| crystal | symmetry | system | measured | theory | remark | net magnetic moment [μB/atom] |
|---|---|---|---|---|---|---|
| As1 Cu1 F5 | #15 | two-dimensional (2D) nanosheet, 1 layer | - | r²SCAN+D4 | not the ground state | 0.14 |
| C1 N1 Sb2 Sc4 | #164 | - | - | DFT-r2SCAN | - | 0.00 |
| Ce1 F1 S2 Sr1 | #129 | - | - | DFT-r2SCAN | - | 0.00 |
| Li1 Ni1 Pa1 S3 | #11 | - | - | DFT-r2SCAN | - | 0.00 |
| HfNiRhIn | F-43m | on the lattice of HfRuRhIn | - | DFT-HSE06 | - | 0.11 |
| Cu3 O3 Si1 | #26 | - | - | DFT-r2SCAN | - | 0.00 |
| Co7 Fe2 Ni1 | #12 | - | - | DFT-r2SCAN | - | 1.91 |
| Al1 Be1 Co1 Fe1 | #99 | - | - | DFT-r2SCAN | - | 0.60 |
| O6 Pb1 Te1 Ti1 | #163 | - | - | DFT-r2SCAN | - | 0.00 |
| B2 cobalt monosilicide | - | +0.5% uniaxial strain along [001] | - | DFT-r2SCAN | - | 0.47 |
| Cl6 Hg1 In1 V1 | #5 | - | - | r²SCAN+U+rVV10 | - | 0.00 |
| Cu1 Fe2 S4 | #160 | - | - | DFT-r2SCAN | - | 0.00 |
| VTe2 | P63mc | - | - | rev-vdW-DF2 | doubtful | 0.26 |
| HfZrCl8 | I-4m2 | - | - | r²SCAN+rVV10 | - | 0.00 |
| Ge4 Pt1 V2 | #166 | on the lattice of PtNi2Ge4 | - | HISS | - | 0.64 |
| Co1 Fr1 O4 P1 | #33 | - | - | r²SCAN+U | - | 0.00 |
| H4 Mg1 Zr1 | #166 | - | - | DFT-r2SCAN | - | 0.00 |
| NaMnO2 | P2/c | +0.75% uniaxial strain along [001] | - | DFT-r2SCAN | - | 0.00 |
| Li1 Na4 Ni5 O10 | #12 | - | - | r²SCAN+U | - | 0.00 |
| Ba1 Ge1 N2 | #64 | - | - | DFT-r2SCAN | - | 0.00 |
| Co1 Fe1 | #164 | - | Co1 Fe1 (CuZn type, Pm-3m): saturation moment per atom = 2.35 μB (0 K, ordered state) | DFT-r2SCAN | - | 2.35 |
| Ge1 Sb2 Ti4 | #140 | - | - | DFT-r2SCAN | - | 0.00 |
| Mg1 Ni9 Y2 | #160 | +0.75% biaxial strain in the (10-10) plane | - | DFT-PBEsol | - | 0.13 |
| Al3 Ni1 Ti2 | #194 | - | - | DFT-r2SCAN | - | 0.42 |